Br9 Cd2 Cs3 Pu1 (space group P-3m1) / r2SCAN+U / energy above hull 54 meV/atom / states at Fermi level 0.25 per eV per atom / unenhanced Sommerfeld coefficient 8.7 mJ/(mol K²) / density 4.76 g/cm³ / states at Fermi level with spin-orbit coupling 0.24 per eV per atom
Ge1 In3 O6 (space group Cmc21) / r2SCAN meta-GGA / energy above hull 131 meV/atom / cohesive energy 4.48 eV/atom / states at Fermi level 0.10 per eV per atom / unenhanced Sommerfeld coefficient 2.3 mJ/(mol K²) / density 6.58 g/cm³
As1 Mg1 Pd4 Pt1 (space group P4/mmm) / r2SCAN meta-GGA / energy above hull 0.0 meV/atom / cohesive energy 4.35 eV/atom / states at Fermi level 0.26 per eV per atom / unenhanced Sommerfeld coefficient 4.34 mJ/(mol K²) / density 10.85 g/cm³ / formation energy with spin-orbit coupling -0.525 eV/atom
monoclinic Cr3Te4 / r2SCAN+rVV10 / energy above hull 0.0 meV/atom / cohesive energy 3.49 eV/atom / states at Fermi level 0.31 per eV per atom / unenhanced Sommerfeld coefficient 5.18 mJ/(mol K²) / density 6.44 g/cm³ / formation energy with spin-orbit coupling -0.450 eV/atom
Fe1 Pd1 Pt6 (space group P4/mmm) / r2SCAN meta-GGA / energy above hull 0.0 meV/atom / cohesive energy 5.54 eV/atom / states at Fermi level 0.92 per eV per atom / unenhanced Sommerfeld coefficient 17.36 mJ/(mol K²) / density 18.56 g/cm³ / formation energy with spin-orbit coupling -0.174 eV/atom
LaFe5 (space group P6/mmm) / r2SCAN meta-GGA / energy above hull 127 meV/atom / cohesive energy 4.42 eV/atom / states at Fermi level 0.81 per eV per atom / unenhanced Sommerfeld coefficient 11.46 mJ/(mol K²) / density 7.25 g/cm³
MgTi3N (space group Cmcm) / r2SCAN meta-GGA / energy above hull 108 meV/atom / cohesive energy 4.88 eV/atom / states at Fermi level 0.58 per eV per atom / unenhanced Sommerfeld coefficient 6.80 mJ/(mol K²) / density 4.01 g/cm³
BaEuZnTe3 (space group Cmcm) / r2SCAN+rVV10 / energy above hull 31 meV/atom / cohesive energy 3.81 eV/atom / states at Fermi level 0.08 per eV per atom / unenhanced Sommerfeld coefficient 1.14 mJ/(mol K²) / density 6.00 g/cm³ / formation energy with spin-orbit coupling -1.501 eV/atom